DFT results

Task: estimate the r²SCAN+rVV10 with HSE06 band edges result for trigonal Te(10-10) with a zircon-type ZrSiO₄(100) overlayer.
Answer: barrier height for holes going from ZrSiO₄ to Te -3.50 eV and barrier height for electrons going from Te to ZrSiO₄ 2.58 eV

Task: estimate the r²SCAN+rVV10 shifted to the HSE06 gap result for LaZn₃Sb₃ (space group #194).
Answer: computed E_onset − Eg 0.45 eV, absorption threshold for vertical transitions at α = 10 μm⁻¹ 1.64 eV, absorption coefficient at 589 nm from direct transitions 33 per μm and maximum theoretical PV efficiency for a 0.5-micrometer-thick absorber (direct absorption only) 2.5 %

Q: What does r2SCAN give for Fe₃B (space group #63) (remark: metallic, and in good metals electrons carry most of the heat)?
A: The bulk/shear modulus ratio is 1.96, the longitudinal elastic wave velocity (vl) is 6.93 km s⁻¹, the transverse sound velocity is 3.82 km s⁻¹, the average speed of sound is 4.26 km s⁻¹, the Debye temperature θD is 590 K and the minimum lattice thermal conductivity κ_min is 1.8 W m⁻¹ K⁻¹.

Q: What does r2SCAN give for NiIrB (space group #216)?
A: The Fermi-level DOS including spin-orbit effects is 0.60 per eV per atom and the cohesive energy Ec including the spin-orbit interaction is 5.95 eV atom⁻¹.